Calculated properties

r²SCAN run on Cu1 O6 Ru2 (P321, #150) finished: formation energy = -0.98 eV/atom
r²SCAN+SOC run on LaTe3 (Cmcm) (remark: The undoped crystal's own electrons and holes change the coefficient by 10 μV/K or more up to 10²¹ per cm³ at 300 K, up to 10²¹ at 600 K and up to 10²¹ at 900 K, and the second set's often at heavier doping and lower temperature too. Those values, of which some even have their sign reversed, hang on the overlap, and on giving electrons and holes the same relaxation time. r2SCAN can close a real gap. HSE06 gives these bands no gap) finished: undoped Seebeck coefficient with scattering by density of states (600 K) = -13 μV/K, undoped Seebeck coefficient with scattering by density of states (900 K) = -22 μV/K
r²SCAN+U run on Co1 O6 Ru1 Ti1 (P-31c, #163) finished: magnetisation = 0.12 T, spin polarisation at Fermi level = -100 %
r²SCAN run on spodiosite-type Ca2(AsO4)Cl finished: energy above hull = 0.0 meV/atom, cohesive energy = 5.05 eV/atom, density = 3.42 g/cm³ [experimental value: density 3.41 g/cm³ (spodiosite type, orthorhombic, X-ray)]
r²SCAN run on Ti4SiBi2 (I4/mcm) finished: mean Bader basin volume (Ti) = 12.5 Å³, mean Bader basin volume (Si) = 19.3 Å³, mean Bader basin volume (Bi) = 33.5 Å³
r²SCAN+U run on strontium manganite (SrMnO3) (Pm-3m, #221), (2 1 1) surface plane, outermost layer half a plane of O, subsurface SrMnO finished: filled surface states above valence top = 0.46 eV, tensile surface stress averaged over directions = -0.9 N/m
r²SCAN run on Pt5 Si4 (I4/m, #87) finished: formation energy = -0.57 eV/atom
r²SCAN run on terbium dodecaboride (TbB12) (Fm-3m, #225) finished: share of the positive part of the expansion at 300 K that modes with a negative Grüneisen parameter cancel, by r2SCAN = 1 %, mean linear thermal expansion at 300 K in the full quasi-harmonic approximation by r2SCAN = 4.1 10⁻⁶/K [experimental value: linear thermal expansion coefficient 3.2 10⁻⁶/K]
r²SCAN run on Mg3Ag12Zn (P4/mmm) finished: reflectance (450 nm) = 52 %, reflectance (550 nm) = 91 %, reflectance (633 nm) = 95 %, reflectance (650 nm) = 96 %
rSCAN run on La4 Se3 Sn1 (I4/mmm, #139) finished: density of states within about 0.2 eV of the Fermi level = 0.431 states/eV per atom
r²SCAN run on Cu3 In3 Ni4 (P2/m, #10) finished: lattice constant a = 5.059 Å, lattice constant b = 4.014 Å, lattice constant c = 7.428 Å, density = 8.525 g/cm³, mean distance to the nearest neighbour = 2.470 Å, β of the conventional cell = 96.14 °
HSE06+SOC run on S1 Se1 Si1 (C2/m, #12), p-type transport finished: highest power factor over relaxation time (300 K) = 10 ×10¹⁰ W/(m K² s), highest power factor over relaxation time (600 K) = 22 ×10¹⁰ W/(m K² s), highest power factor over relaxation time (900 K) = 30 ×10¹⁰ W/(m K² s)
r²SCAN run on Pt3 Sc2 Si5 (Cmc21, #36) finished: interband ε2 (3 eV) = 19, interband ε2 (5 eV) = 9.8
r²SCAN+rVV10 with HSE06 band edges run on tungstenite (tungsten disulphide) (P63/mmc, #194), C_i finished: emission width at 300 K (electron capture at charge 0) = 0.39 eV
r²SCAN+rVV10 with HSE06 band edges run on Cd2 Hg1 S3 (Cc, #9), S_Cd, site 4a at 0.0 0.25 0.5, in the growth that favours it most (remark: further charges may be stable) finished: formation energy with Fermi level at valence band top (charge +2) = 0.94 eV, formation energy with Fermi level at valence band top (charge +1) = 1.17 eV, formation energy with Fermi level at valence band top (charge 0) = 1.95 eV
a dielectric-dependent hybrid+SOC run on β-(AlxGa1−x)2O3 (x = 0.375)/β-(AlxGa1−x)2O3 (x = 0.125) heterojunction (substrate: β-Al0.25Ga1.75O3(010)) (remark: this method failed a lab check: barrier for holes) finished: hole barrier from the first layer into the second = -0.00352 eV
r²SCAN run on B2 In1 Zr2 (Cmmm, #65) finished: volume = 15.4 Å³/atom
r²SCAN with HSE06's shift run on a-(HfO2)0.431(Ta2O5)0.198(SiO2)0.371 (remark: a learned potential made the glass) finished: calculated Tauc gap = 5.031 eV, refractive index at 633 nm = 1.883
r²SCAN run on Bi2Al4O9 (Pbam) finished: highest phonon frequency = 949 cm-1, highest longitudinal phonon frequency at gamma = 949 cm-1, mean phonon frequency = 422 cm-1, Debye temperature of the mean phonon frequency = 810 K, widest phonon gap = 48 cm-1, zero point energy = 78.5 meV/atom
r²SCAN with HSE06 band edges run on yttrium oxyfluoride (YOF) (P21/c, #14), Mg_Y, in the growth that favours it most finished: formation energy with Fermi level at valence band top (charge 0) = 2.61 eV, formation energy with Fermi level at valence band top (charge -1) = 3.81 eV
r²SCAN run on Ga3 La1 Mn1 (I-4m2, #119) finished: volume = 20.0 Å³/atom
r²SCAN+D4 run on F3 H1 Li4 (Pm-3m, #221) finished: lowest optical phonon at the zone centre (negative if imaginary) = 248.4 cm⁻¹, mean electronic relative permittivity = 2.228, long-wavelength refractive index (mean over directions) = 1.493, birefringence (extraordinary less ordinary index) = 0.000
r²SCAN run on Gd1 Nb1 O6 Ra2 (Fm-3m, #225) finished: sizes of spin moments (with spin-orbit coupling, Gd) = 6.81 μB, net spin moment (with spin-orbit coupling) = 6.97 μB per formula unit
r²SCAN+U+rVV10 run on Br1 Fe1 O3 Sr2 (P4/nmm, #129) finished: magnetic moment = 0.00 μB/atom